Calculated properties

magnesium oxide MgO
functional: SCAN
unit cell volume: 73.28 Å³
number of formula units Z: 4

tetragonal RhTi
functional: CHGNet 0.3.0 (machine-learned potential)
unit cell volume: 30.15 Å³
number of atoms in the cell: 2

Zn6S5Se (space group R3m)
functional: PET-OMAD-S (machine-learned potential)
unit cell volume (hexagonal axes, Z = 3): 710.2 Å³
volume per atom: 19.73 Å³

L12 Fe3Ga
functional: DFT (r2SCAN)
unit cell volume (Z = 1): 48.32 Å³

orthorhombic lithium mercury telluride Li2Hg2Te3 (space group Imm2)
functional: r²SCAN+rVV10
unit cell volume (14 atoms): 437.8 Å³

rhombohedral lithium bismuth oxide LiBiO3 (space group R-3c)
functional: PBE+D3(BJ)
unit cell volume (hexagonal axes): 368.9 Å³
number of atoms in the cell: 30

rhombohedral Sc2SeTe2 (space group R-3m)
functional: PBE+D3(BJ)
unit cell volume (hexagonal axes): 388.5 Å³
number of atoms in the cell: 15

orthorhombic TaRh intermetallic (space group Pmma)
functional: hybrid DFT (HSE06)
unit cell volume (Z = 2): 62.55 Å³

trigonal Ba2CoO2S2Zn (space group P3m1)
functional: MACE-MPA-0 (machine-learned potential)
unit cell volume: 175.9 Å³
number of atoms in the cell: 8

cubic hafnium zirconium sulfide HfZr3S8 (space group P-43m)
functional: DFT (r2SCAN)
unit cell volume: 246.9 Å³
number of formula units Z: 1

rhombohedral potassium gallium tin phosphide KGa5SnP6 (space group R3m)
functional: hybrid DFT (HSE06)
unit cell volume (hexagonal axes, Z = 3): 870.9 Å³

hexagonal BaClH (space group P6_3/mmc)
functional: DFT (PBE)
unit cell volume: 148.0 Å³
number of formula units Z: 2

cubic Mn8Co3Ni3Cu2 intermetallic (space group Pm-3m)
functional: DFT (r2SCAN)
unit cell volume: 199.2 Å³
number of formula units Z: 1
volume per atom: 12.45 Å³

rhombohedral Sc2SeSi (space group R-3m)
functional: DFT (r2SCAN)
unit cell volume (hexagonal axes, 12 atoms): 247.7 Å³

eta-AuSn4 (space group Ccce)
functional: AM05
unit cell volume: 496.6 Å³
number of formula units Z: 4

Rb2LiAlF6 (space group Fm-3m)
functional: hybrid DFT (HSE06)
unit cell volume: 540.0 Å³
number of formula units Z: 4

Ca3MgRh4N4 (space group I4/mmm)
functional: DFT (r2SCAN)
unit cell volume: 362.8 Å³
number of formula units Z: 2

Ba3Ga3Si2SbO14 (space group P321)
functional: DFT (PBEsol)
unit cell volume: 322.6 Å³
number of formula units Z: 1

rhombohedral GeO4Zn2 (space group R-3)
functional: r²SCAN0
unit cell volume (hexagonal axes, 126 atoms): 1649 Å³
volume per atom: 13.09 Å³

tetragonal BrFNa2 (space group P4/mmm)
functional: DFT (PBEsol)
unit cell volume: 82.34 Å³
number of formula units Z: 1

tetragonal lead titanium tin oxide Pb2TiSnO6 (space group P4/mmm)
functional: DFT-LDA
unit cell volume (Z = 1): 124.8 Å³
volume per atom: 12.48 Å³

tetragonal silver aluminum gallium selenide Ag2AlGaSe4 (space group I-4)
functional: DFT (r2SCAN)
unit cell volume: 395.8 Å³
number of formula units Z: 2

trigonal gallium scandium nitride GaScN2 (space group P3m1)
functional: DFT (PBE)
unit cell volume: 158.6 Å³
number of formula units Z: 3

triclinic AsNa6PS4Se4 (space group P1)
functional: PET-OMAD-S (machine-learned potential)
unit cell volume (16 atoms): 362.0 Å³

monoclinic AlCu2InO16W4 (space group C2)
functional: PET-MAD-S 1.6 (machine-learned potential)
unit cell volume: 533.0 Å³
number of formula units Z: 2
volume per atom: 11.10 Å³

trigonal NiPtBi2 intermetallic (space group P-3m1)
functional: DFT (r2SCAN)
unit cell volume (4 atoms): 84.56 Å³

orthorhombic ordered Ba0.5Sr0.5Ni2 (space group Immm)
functional: DFT (PBEsol)
unit cell volume: 240.2 Å³
number of atoms in the cell: 12

TaN (space group P-62m)
functional: MACE-MPA-0 (machine-learned potential)
unit cell volume: 66.98 Å³
number of atoms in the cell: 6

rhombohedral copper mercury chloride Cu2Hg3Cl8 (space group R-3m)
functional: r²SCAN+rVV10
unit cell volume (hexagonal axes, 39 atoms): 902.8 Å³

rhombohedral potassium zinc phosphide K4ZnP2 (space group R-3m)
functional: DFT (r2SCAN)
unit cell volume (hexagonal axes, Z = 3): 716.9 Å³

orthorhombic sodium rubidium fluoride Na3RbF4 (space group Cmmm)
functional: PET-MAD-S 1.6 (machine-learned potential)
unit cell volume: 237.9 Å³
number of formula units Z: 2
volume per atom: 14.87 Å³

trigonal MgPd3Ni2 intermetallic (space group P-3m1)
functional: PET-OMat-S (machine-learned potential)
unit cell volume: 83.63 Å³
number of atoms in the cell: 6